compound & space group & case & functional & result \\
\hline
diamond cubic Si & Fd-3m & Au on Si's site next to interstitial vanadium (V, which isn't a vacancy) & HSE06 & binding energy (positive if they attract) (Fermi level at the valence band's top) 0.78 eV; binding energy (positive if they attract) (Fermi level at mid-gap) 1.58 eV; binding energy (positive if they attract) (Fermi level at the conduction band's bottom) 1.95 eV; binding energy (positive if they attract) (between neutral defects) 1.98 eV \\
Y2Fe3Ir intermetallic & P63/mmc, #194 & - & r2SCAN & density 8.66 g/cm³; cohesive energy 5.18 eV/atom; states at Fermi level 0.551 per eV per atom \\